First-principles data

r²SCANh gives BaGa<sub>2</sub>As<sub>2</sub> (barium gallium arsenide) (No. 10) a net magnetic moment per formula unit of 0.00 μB.